Computed values

Calculations on Sr2SiS4 (space group Pnma) with r2SCANh yield a volume of 28 Å³ per atom. With r2SCAN+rVV10, we obtain for Ba2SiP4 (space group I-42d) a density of 3.93 g/cm³, an energy above competing phases of -24 meV/atom and a cohesive energy of 4.32 eV/atom. Calculations on B2O3 (space group R3) with r²SCAN yield a static dielectric constant of 3. As measured, B2O3 (amorphous) has a static permittivity of 3.2 (trace sodium oxide impurity). With r²SCAN, we obtain for LiTlSb2 (space group P4/mmm) a volume of 26 Å³ per atom. With HSE, we obtain for LiW2N4H3 (space group R3m) a computed least direct gap of 1.87 eV. Calculations on Sr3CaF8 (space group Pm-3m) with r²SCAN yield a density of 4.07 g/cm³, an energy above competing phases of 11 meV/atom and a cohesive energy of 5.44 eV/atom. Calculations on ZnCoS2 (space group I-42d) with r²SCAN yield a volume of 19 Å³ per atom. Calculations on PdPt3 (space group Pm-3m) with r²SCAN (remark: doubtful: it includes the strain energy of another functional's geometry) yield an energy of mixing from Pd and Pt in the Fm-3m structure of -29.89 meV/atom.